{"formula": "In3AlPAs3", "sg": "Cm", "xc": "r²SCAN", "unit cell volume [Å³]": 420.4, "number of formula units Z": 2}
{"formula": "Bi₃Ni₂CoO₈", "sg": "Pmc2₁", "xc": "r²SCAN+U", "unit cell volume (28 atoms) [Å³]": 370.2, "volume per atom [Å³]": 13.22}
{"formula": "NiRhPd", "sg": "I4mm", "xc": "r²SCAN", "unit cell volume [Å³]": 79.74, "number of formula units Z": 2, "volume per atom [Å³]": 13.29}
{"formula": "Mg₃As₂I₁₂", "sg": "P2", "xc": "HSE", "unit cell volume [Å³]": 693.6, "number of formula units Z": 1}
{"formula": "CaPd₃O₆", "sg": "Cmmm", "xc": "HSE", "unit cell volume [Å³]": 228.4, "number of formula units Z": 2}
{"formula": "CdZnTe₂", "sg": "P3m1", "xc": "GGA-PBE", "unit cell volume [Å³]": 131.4, "number of formula units Z": 1}
{"formula": "Sr₆CaSn(BO₃)₆", "sg": "R-3", "xc": "r²SCAN", "unit cell volume (hexagonal axes) [Å³]": 1208, "number of atoms in the cell": 96}
{"formula": "La₆PdAu₂C", "sg": "P2₁/c", "xc": "r²SCAN", "unit cell volume (20 atoms) [Å³]": 582.4, "volume per atom [Å³]": 29.12}
{"formula": "SrSn2Bi", "sg": "R-3m", "xc": "r²SCAN+rVV10", "unit cell volume (hexagonal axes, Z = 6) [Å³]": 800.2}
{"formula": "InGa₃Al₂As₆", "sg": "Cm", "xc": "WC", "unit cell volume (24 atoms) [Å³]": 575.5}
{"formula": "Nb2WMo", "sg": "F-43m", "xc": "LDA", "unit cell volume [Å³]": 256.4, "number of formula units Z": 4}
{"formula": "NiFe2TiO6", "sg": "R3", "xc": "rigid-ion Morse (force field)", "unit cell volume (hexagonal axes) [Å³]": 297.0, "number of formula units Z": 3}
{"formula": "LuHfNi2Ga4", "sg": "Amm2", "xc": "MACE-MPA-0 (machine-learned potential)", "unit cell volume (Z = 2) [Å³]": 254.1, "volume per atom [Å³]": 15.88}
{"formula": "HfZrC₂", "sg": "Imma", "xc": "PET-OMat-S (machine-learned potential)", "unit cell volume [Å³]": 409.4, "number of formula units Z": 8}
{"formula": "CaSnO3", "sg": "Imma", "xc": "rigid-ion Morse (force field)", "unit cell volume [Å³]": 250.0, "number of formula units Z": 4}
{"formula": "defect stannite cadmium indium telluride", "xc": "r²SCAN+rVV10", "unit cell volume [Å³]": 491.7, "number of atoms in the cell": 14, "volume per atom [Å³]": 35.12}
{"formula": "Ti₃Se₃S₂Te", "sg": "Cm", "xc": "BEEF-vdW", "unit cell volume (18 atoms) [Å³]": 429.9}
{"formula": "YGaSnSi", "sg": "P4/mmm", "xc": "GGA-PBEsol", "unit cell volume [Å³]": 163.6, "number of atoms in the cell": 8}
{"formula": "Cs3Te22", "sg": "I4/m", "xc": "r²SCAN+rVV10", "unit cell volume (50 atoms) [Å³]": 1870}
{"formula": "CF3I", "sg": "Cmce", "xc": "r²SCAN+D3(BJ)", "unit cell volume [Å³]": 818.6, "number of formula units Z": 8}
{"formula": "Ca2CuO2I", "sg": "R-3m", "xc": "r²SCAN", "unit cell volume (hexagonal axes) [Å³]": 370.8, "number of atoms in the cell": 18}
{"formula": "trititanium aluminide", "sg": "P6₃/mmc", "xc": "r²SCAN", "unit cell volume (Z = 2) [Å³]": 132.5}
{"formula": "TaAg₂In", "sg": "P4mm", "xc": "r²SCAN", "unit cell volume [Å³]": 73.08, "number of formula units Z": 1, "volume per atom [Å³]": 18.27}
{"formula": "CaPtAl₂", "sg": "Cmcm", "xc": "r²SCAN", "unit cell volume [Å³]": 319.7, "number of atoms in the cell": 16}